Calculated properties

According to HSE06, CuAu-I Ga₀.₅Al₀.₅As has a V/N of 23 Å³/atom.